{"formula": "orthorhombic intermetallic Hf3Os2AuIn", "sg": "Cmmm", "xc": "revTPSS", "unit cell volume (28 atoms) [Å³]": 509.3}
{"formula": "tetragonal copper cadmium gallium telluride CuCd2GaTe4", "sg": "I-42m", "xc": "r2SCAN", "unit cell volume [Å³]": 498.1, "number of atoms in the cell": 16}
{"formula": "trigonal Cs3FBr2", "sg": "P-3m1", "xc": "BLYP", "unit cell volume (Z = 1) [Å³]": 268.5, "volume per atom [Å³]": 44.74}
{"formula": "monoclinic Ta2O3I4", "sg": "C2/m", "xc": "r2SCAN+rVV10", "unit cell volume (18 atoms) [Å³]": 491.9}
{"formula": "1T-vanadium diselenide", "sg": "P-3m1", "xc": "r2SCAN+rVV10", "unit cell volume (3 atoms) [Å³]": 61.59, "volume per atom [Å³]": 20.53}
{"formula": "orthorhombic hafnium zirconium silicide HfZrSi", "sg": "Ima2", "xc": "BEEF-vdW", "unit cell volume (Z = 4) [Å³]": 228.5}
{"formula": "NiSi2", "sg": "Fm-3m", "xc": "LDA", "unit cell volume (Z = 4) [Å³]": 153.7}
{"formula": "cubic K3TeH", "sg": "Pm-3m", "xc": "PET-OMat-S (machine-learned potential)", "unit cell volume (Z = 1) [Å³]": 156.4, "volume per atom [Å³]": 31.28}
{"formula": "Fe3B7O13I", "sg": "F-43c", "xc": "r2SCAN+U", "unit cell volume [Å³]": 1822, "number of atoms in the cell": 192, "volume per atom [Å³]": 9.490}
{"formula": "cubic intermetallic ScNi4Au", "sg": "F-43m", "xc": "r2SCAN", "unit cell volume (Z = 4) [Å³]": 308.9}
{"formula": "orthorhombic intermetallic Ac3Ga", "sg": "Cmcm", "xc": "PBE", "unit cell volume [Å³]": 612.3, "number of formula units Z": 4}
{"formula": "monoclinic chromium vanadium telluride CrV2Te4", "sg": "Cm", "xc": "r2SCAN", "unit cell volume (14 atoms) [Å³]": 347.3}
{"formula": "sarcopside-type nickel phosphate", "xc": "r2SCAN+U+rVV10", "unit cell volume [Å³]": 273.8, "number of formula units Z": 2, "volume per atom [Å³]": 10.53}
{"formula": "rhombohedral In4AlN4As", "sg": "R3m", "xc": "r2SCAN", "unit cell volume (hexagonal axes) [Å³]": 497.1, "number of atoms in the cell": 30, "volume per atom [Å³]": 16.57}
{"formula": "orthorhombic Fe2OCl2", "sg": "Fddd", "xc": "r2SCAN+U", "unit cell volume (40 atoms) [Å³]": 680.0, "volume per atom [Å³]": 17.00}
{"formula": "trigonal PbGe2SnTe5", "sg": "P3m1", "xc": "rev-vdW-DF2", "unit cell volume (9 atoms) [Å³]": 271.5}